DFT results

1. BaTiF₆(10-10) covered by K₂PdCl₄(001): r²SCAN+rVV10 with HSE06 band edges valence offset (film less substrate) 3.89 eV, conduction offset (film less substrate) 0.298 eV
2. hexagonal Al₃IrNi₂Ti₃ [P-62m]: DFT-r2SCAN states at the Fermi level per eV per atom of its element (Ti 3d) 0.55, states at the Fermi level per eV per atom of its element (Ni 3d) 0.46, states at the Fermi level per eV per atom of its element (Ir 5d) 0.22, states at the Fermi level per eV per atom of its element (Al 3p) 0.16
3. tetragonal Ni₄Sc₅Y [P4/mmm]: DFT-r2SCAN interband ε2 (0.5 eV) 34, interband ε2 (0.75 eV) 27, interband ε2 (1 eV) 19, interband ε2 (1.25 eV) 15, interband ε2 (1.5 eV) 11, interband ε2 (2 eV) 9.3
4. orthorhombic Ba₄AsBr₅ [Immm]: DFT-PBEsol volume 38.8 Å³ per atom
5. tetragonal Au₂AgLa₃ [P4/mmm]: DFT-r2SCAN unscreened plasma energy of free electrons 5.02 eV, least unscreened plasma energy over polarisations 4.64 eV, lowest plasmon 10.49 eV, plasmonic quality −ε1/ε2 at 633 nm 0.21, sunlight absorbed by an opaque piece 39 %, daylight through a 10 nm film 33 %
6. monoclinic PdMg₁₁La [C2/m]: DFT-r2SCAN states at the Fermi level 0.46 per eV per atom
7. monoclinic Al₂Ca₃P₄ [C2/c]: DFT-r2SCAN highest mode slope 8.4 cm-1/GPa, highest mode Gruneisen parameter 1.18, least Gruneisen parameter of modes from 50 cm-1 0.5, bulk modulus 61 GPa
8. orthorhombic CrMnO₄ [Cmcm], at 600 kelvin: r²SCAN+U cubic forces at classical thermal displacements percent of harmonic 20, four phonon percent of heat carrying phonons scattering 14, tunnelling percent of conductivity 13